Calculated properties

We ran BLYP on the FePd3 (100) surface (space group I4/mmm, #139) (film 3.8 angstroms in thickness) and found that its E_vac − EF is 4.3 eV.
When Y2O2Se (space group I4/mmm) is calculated with r2SCAN, the n-type DOS effective mass is 6.0 mₑ, the CB effective density of states at 300 K is 3.7e+20 per cm³, the energy separation to the next conduction band is 1.48 eV, the mh* is 0.64 mₑ, the effective hole mass for density of states calculations is 3.5 mₑ and the effective density of states in the valence band at 300 K is 1.7e+20 per cm³.
When the ScMg3Al5C6 (2-1-11) surface (space group P31m, #157) is calculated with r2SCAN, the surface energy σ is 1.4 J m⁻².
When Ti3TaGa2N2 (space group P3m1, #156) is calculated with r2SCAN, the zz component of the Ta electric-field-gradient tensor in its principal axis system is 8.41 ×10²¹ V/m², the EFG asymmetry parameter η at the Ta site is 0.00, the size of the Ta NMR quadrupolar coupling CQ is 645 MHz and the highest-frequency Ta NQR line is 138 MHz.
When SnBr2 (space group P6_3/m, #176) is calculated with r2SCAN+rVV10 shifted to the HSE06 gap, the energy at which direct absorption first reaches 1 per micrometre is 3.34 eV, the computed absorption threshold measured from the band-gap energy is 0.15 eV, the energy at which direct absorption first reaches 10 per micrometre is 3.83 eV, the linear absorption coefficient (direct transitions, 589 nm) is 0.00 per μm and the maximum theoretical PV efficiency for a 0.5-micrometer-thick absorber (direct absorption only) is 2.0 %.
When interstitial S (S_i) in HgZn2S3 (space group Fdd2, #43) is calculated with r2SCAN with HSE06 band edges, the 0–0 transition energy for electron capture starting from charge state +1 is 1.51 eV, the E_rel (e⁻ capture at q = +1) is 0.56 eV, the luminescence band maximum for radiative capture of an electron by the defect with charge +1 is 0.96 eV and the 300 K emission peak width (FWHM) for capture of a CBM electron by the +1 charge state is 0.42 eV.
When AuAlS2 (space group Cc, #9) is calculated with r2SCAN, the average Bader volume per Au atom is 24.4 Å3, the average Bader volume per Al atom is 5.2 Å3 and the average Bader volume per S atom is 28.8 Å3.
When SrMn6O12 (space group C2/m) is calculated with r2SCAN+U, the mh* along b is 1.3 mₑ and the effective mass of holes at 3° to the ab-plane normal is 47 mₑ.
We ran HSE06 + spin-orbit coupling on free holes in Sb2Te3 (space group P-3m1, #164) and found that its Seebeck coefficient S at T = 300 K and doping concentration 1e+18 cm⁻³ is 219 μV/K, its Seebeck coefficient S at T = 300 K and doping concentration 1e+19 cm⁻³ is 110 μV/K, its Seebeck coefficient S at T = 300 K and doping concentration 1e+20 cm⁻³ is 101 μV/K and its Seebeck coefficient S at T = 300 K and doping concentration 1e+21 cm⁻³ is 48 μV/K.
We ran LDA on Pb substituting for In (PbIn) (next to 8 In and 4 Y) in YScIn6 (space group P4/mmm, #123) (1/24 substitution) and found that its electronic density of states near the Fermi level (within about 0.4 eV) is 0.438 states/eV per atom.
We ran LDA on CdHgSTe (space group Pmm2, #25) and found that its formation enthalpy is -0.4 eV atom⁻¹.
We ran r2SCAN on GdAcV2O8 (space group I-4m2, #119) and found that its in-plane (ab) hole effective mass is 1.6 mₑ and its mh* along c is 2.8 mₑ.